Compound & Space group & System & Theory & Remark & γ_surf [J/m^2] & experiment \\
\hline
LaRh2P2 & I4/mmm, tetragonal & (100) surface plane, 6.2 Å slab & optB88-vdW & doubtful: it includes the strain energy of another functional's geometry & 1.6 & - \\
Ruddlesden–Popper Ba3Sn2O7 & - & (100) surface plane, Ba3Sn2O7 termination above Ba3Sn2O7 & DFT-r2SCAN & - & 1.1 & - \\
Mn2Ge & P6_3/mmc, hexagonal & (0001) surface plane & DFT-r2SCAN & - & 1.2 & - \\
TaRhCu & Pnma, orthorhombic & (203) surface plane & DFT-r2SCAN & - & 2.6 & - \\
ZnGePAs & Cc, monoclinic & (010) surface plane, 7.8 Å slab & r2SCAN+D3(BJ) & - & 0.9 & - \\
BiP9 & P2_1, monoclinic & (021) surface plane & DFT-r2SCAN & - & 0.1 & - \\
Gd2Ni2Al & Immm, orthorhombic & (013) surface plane & DFT-r2SCAN & - & 1.3 & - \\
Pd & - & (100) surface plane & DFT-r2SCAN & - & 1.8 & Pd (fcc, Fm-3m): mean surface energy 2.1 J/m² \\
Ti3Mn3Sn2 & Pn-3m, cubic & (310) surface plane & DFT-r2SCAN & - & 1.5 & - \\
BeGeAs2 & Pmc2_1, orthorhombic & (010) surface plane & DFT-r2SCAN & - & 0.5 & - \\
Fe2Co4NiBe & P4/mmm, tetragonal & (100) surface plane & DFT-r2SCAN & - & 2.5 & - \\
MgZr2 & R-3m, rhombohedral & (10-11) surface plane, Zr termination above Mg & DFT-r2SCAN & - & 1.4 & - \\